First-principles data

crystal	space group	system	method	remark	result
CoIn$_{3}$	P4$_{2}$/mnm, No. 136	300 K	r2SCAN	-	median free path (heat carriers) 26 nm; median speed (heat carriers) 1.8 km/s; median lifetime (heat carriers) 13 ps
ErH₂ on AlGaSb₂(110)	-	-	r2SCAN with HSE06 band edges	this method failed its lab check; 4f levels left out	electron barrier 0.25 eV; hole barrier 0.60 eV